Simulation summary

zinc-blende TiC by PBEsol → theoretical VBM–CBM gap 0.38 eV
BiSbSe2Te [R3m, rhombohedral], 2D slab, layer count 1 by PBE+D3(BJ) → cleavage energy 0.44 J m⁻²